Computed values

compound & symmetry & method & result \\
\hline
Bi2GaNi7As2 & #139 & r²SCAN & EFG tensor eigenvalue Vzz for Ga -0.95 ×10²¹ V/m²; EFG asymmetry parameter η at the Ga site 0.00; magnitude of the Ga quadrupole coupling constant 3.91 MHz; frequency of the uppermost Ga NQR line 1.95 MHz; EFG tensor eigenvalue Vzz for Bi 18.3 ×10²¹ V/m²; EFG asymmetry parameter η at the Bi site 0.00 \\
CrAsS & #29 & r²SCAN & EFG tensor eigenvalue Vzz for Cr -0.124 ×10²¹ V/m²; EFG asymmetry parameter η at the Cr site 0.92; magnitude of the Cr quadrupole coupling constant 0.450 MHz; frequency of the uppermost Cr NQR line 0.255 MHz; EFG tensor eigenvalue Vzz for As 36.9 ×10²¹ V/m²; EFG asymmetry parameter η at the As site 0.05 \\
WSrBa2O6 & #14 & r²SCAN & EFG tensor eigenvalue Vzz for Ba -6.53 ×10²¹ V/m²; EFG asymmetry parameter η at the Ba site 0.31; magnitude of the Ba quadrupole coupling constant 37.2 MHz; frequency of the uppermost Ba NQR line 18.9 MHz; EFG tensor eigenvalue Vzz for Sr -1.90 ×10²¹ V/m²; EFG asymmetry parameter η at the Sr site 0.71 \\
RhCaO3 & #182 & r²SCAN & EFG tensor eigenvalue Vzz for Ca -0.62 ×10²¹ V/m²; EFG asymmetry parameter η at the Ca site 0.02; magnitude of the Ca quadrupole coupling constant 0.608 MHz; frequency of the uppermost Ca NQR line 0.130 MHz; EFG tensor eigenvalue Vzz for Rh 4.45 ×10²¹ V/m²; EFG asymmetry parameter η at the Rh site 0.02 \\
AlIr2Mg3 & #227 & r²SCAN & EFG tensor eigenvalue Vzz for Mg -2.88 ×10²¹ V/m²; EFG asymmetry parameter η at the Mg site 0.32; magnitude of the Mg quadrupole coupling constant 13.9 MHz; frequency of the uppermost Mg NQR line 4.08 MHz; EFG tensor eigenvalue Vzz for Al -1.76 ×10²¹ V/m²; EFG asymmetry parameter η at the Al site 0.00 \\
Al2Pd8Hf & #71 & r²SCAN & EFG tensor eigenvalue Vzz for Hf 3.85 ×10²¹ V/m²; EFG asymmetry parameter η at the Hf site 0.58; magnitude of the Hf quadrupole coupling constant 314 MHz; frequency of the uppermost Hf NQR line 64.9 MHz; EFG tensor eigenvalue Vzz for Al 1.07 ×10²¹ V/m²; EFG asymmetry parameter η at the Al site 0.70 \\
Pb5AgCl12 & #12 & r²SCAN+rVV10 & EFG tensor eigenvalue Vzz for Ag -5.91 ×10²¹ V/m²; EFG asymmetry parameter η at the Ag site 0.23 \\
GaZnY3 & #63 & r²SCAN & EFG tensor eigenvalue Vzz for Ga -1.02 ×10²¹ V/m²; magnitude of the Ga quadrupole coupling constant 4.20 MHz; frequency of the uppermost Ga NQR line 2.10 MHz \\
NaYB12 & Fm-3m & r²SCAN & EFG tensor eigenvalue Vzz for Na 0.00 ×10²¹ V/m²; EFG tensor eigenvalue Vzz for Y 0.00 ×10²¹ V/m²; EFG tensor eigenvalue Vzz for B -1.30 ×10²¹ V/m²; EFG asymmetry parameter η at the B site 0.29; magnitude of the B quadrupole coupling constant 1.28 MHz; frequency of the uppermost B NQR line 0.648 MHz \\
ZrTiCo & Imma & r²SCAN & EFG tensor eigenvalue Vzz for Zr 5.66 ×10²¹ V/m²; EFG asymmetry parameter η at the Zr site 0.86; magnitude of the Zr quadrupole coupling constant 24.1 MHz; frequency of the uppermost Zr NQR line 6.52 MHz; EFG tensor eigenvalue Vzz for Ti 3.55 ×10²¹ V/m²; EFG asymmetry parameter η at the Ti site 0.12 \\
Ho5Sb3 & #193 & r²SCAN+rVV10 & EFG tensor eigenvalue Vzz for Sb 6.65 ×10²¹ V/m²; EFG asymmetry parameter η at the Sb site 0.22; magnitude of the Sb quadrupole coupling constant 87.4 MHz; frequency of the uppermost Sb NQR line 26.0 MHz \\
RbGeON & #29 & r²SCAN & EFG tensor eigenvalue Vzz for N -7.49 ×10²¹ V/m²; EFG asymmetry parameter η at the N site 0.08; magnitude of the N quadrupole coupling constant 3.70 MHz; frequency of the uppermost N NQR line 2.85 MHz \\
Cr4Y2Ge3C3 & #15 & r²SCAN & EFG tensor eigenvalue Vzz for Y -1.89 ×10²¹ V/m²; EFG asymmetry parameter η at the Y site 0.09 \\
Bi2PdLa & #139 & r²SCAN+rVV10 & EFG tensor eigenvalue Vzz for La -1.83 ×10²¹ V/m²; EFG asymmetry parameter η at the La site 0.00; magnitude of the La quadrupole coupling constant 9.14 MHz; frequency of the uppermost La NQR line 1.96 MHz; EFG tensor eigenvalue Vzz for Pd 3.08 ×10²¹ V/m²; EFG asymmetry parameter η at the Pd site 0.00 \\
ordered CuAlSe0.5S1.5 & #5 & r²SCAN & EFG tensor eigenvalue Vzz for Cu 1.53 ×10²¹ V/m²; EFG asymmetry parameter η at the Cu site 0.38; magnitude of the Cu quadrupole coupling constant 8.15 MHz; frequency of the uppermost Cu NQR line 4.17 MHz; EFG tensor eigenvalue Vzz for Al -0.29 ×10²¹ V/m²; EFG asymmetry parameter η at the Al site 0.82 \\
BaMg2Ga3 & Cmcm & r²SCAN & EFG tensor eigenvalue Vzz for Ba 8.11 ×10²¹ V/m²; EFG asymmetry parameter η at the Ba site 0.59; magnitude of the Ba quadrupole coupling constant 46.3 MHz; frequency of the uppermost Ba NQR line 24.5 MHz; EFG tensor eigenvalue Vzz for Mg 0.72 ×10²¹ V/m²; EFG asymmetry parameter η at the Mg site 0.69 \\
YKRb2Br6 & #14 & r²SCAN+rVV10 & EFG tensor eigenvalue Vzz for Rb -1.72 ×10²¹ V/m²; EFG asymmetry parameter η at the Rb site 0.49; magnitude of the Rb quadrupole coupling constant 5.55 MHz; frequency of the uppermost Rb NQR line 2.88 MHz; EFG tensor eigenvalue Vzz for K 0.56 ×10²¹ V/m²; EFG asymmetry parameter η at the K site 0.30 \\
V2ZrSr3O9 & #5 & r²SCAN+U & EFG tensor eigenvalue Vzz for Zr -2.02 ×10²¹ V/m²; EFG asymmetry parameter η at the Zr site 0.89; magnitude of the Zr quadrupole coupling constant 8.61 MHz; frequency of the uppermost Zr NQR line 2.32 MHz; EFG tensor eigenvalue Vzz for V 3.00 ×10²¹ V/m²; EFG asymmetry parameter η at the V site 0.98 \\
Fr2LiF3 & C2/m & r²SCAN & EFG tensor eigenvalue Vzz for Li 0.072 ×10²¹ V/m²; EFG asymmetry parameter η at the Li site 0.26; magnitude of the Li quadrupole coupling constant 0.070 MHz; frequency of the uppermost Li NQR line 0.035 MHz \\
InZnRh & #63 & r²SCAN & EFG tensor eigenvalue Vzz for In 11.0 ×10²¹ V/m²; EFG asymmetry parameter η at the In site 0.18; magnitude of the In quadrupole coupling constant 206 MHz; frequency of the uppermost In NQR line 34.3 MHz \\
MnSr2N3 & #64 & r²SCAN & EFG tensor eigenvalue Vzz for Mn 0.95 ×10²¹ V/m²; EFG asymmetry parameter η at the Mn site 0.64; magnitude of the Mn quadrupole coupling constant 7.62 MHz; frequency of the uppermost Mn NQR line 2.14 MHz \\
CuScB4 & #55 & r²SCAN & EFG tensor eigenvalue Vzz for Sc -0.49 ×10²¹ V/m²; EFG asymmetry parameter η at the Sc site 0.23; magnitude of the Sc quadrupole coupling constant 2.62 MHz; frequency of the uppermost Sc NQR line 0.557 MHz; EFG tensor eigenvalue Vzz for Cu 1.55 ×10²¹ V/m²; EFG asymmetry parameter η at the Cu site 0.09 \\
ZnCu2Pd5Y2 & #127 & r²SCAN & EFG tensor eigenvalue Vzz for Y -4.02 ×10²¹ V/m²; EFG asymmetry parameter η at the Y site 0.16; EFG tensor eigenvalue Vzz for Cu -5.86 ×10²¹ V/m²; EFG asymmetry parameter η at the Cu site 0.60; magnitude of the Cu quadrupole coupling constant 31.2 MHz; frequency of the uppermost Cu NQR line 16.5 MHz \\
SnFeSc2C & #123 & r²SCAN & EFG tensor eigenvalue Vzz for Sc -8.11 ×10²¹ V/m²; EFG asymmetry parameter η at the Sc site 0.12; magnitude of the Sc quadrupole coupling constant 43.1 MHz; frequency of the uppermost Sc NQR line 9.23 MHz; EFG tensor eigenvalue Vzz for Fe -7.04 ×10²¹ V/m²; EFG asymmetry parameter η at the Fe site 0.28 \\